[HSEsol] CaMg8Hg8Zn15Se32 (P-4, #81): formation enthalpy = -0.88 eV/atom